DFT-r2SCAN predicts that the beryllium–lithium complex (Be_Al–Li_Al) in wurtzite aluminium nitride has an ε(+/0) − Ev of -0.06 eV, an ε(0/-) − Ev of 0.52 eV, an ε(-/2-) − Ev of 1.15 eV and an ε(2-/3-) − Ev of 2.28 eV. DFT-r2SCAN predicts that AuPt₃Y₄ (Pmm2) has an average net Bader charge per Y atom of 1.75 e, an average net Bader charge per Pt atom of -1.80 e and an average net Bader charge per Au atom of -1.58 e. DFT-r2SCAN gives NaBe4SbO7 (P63mc) a B0 of 199 GPa. MS-B86bl predicts that Y2SiSe (P4/mmm) has a cell volume per atom of 24.7 Å³/atom.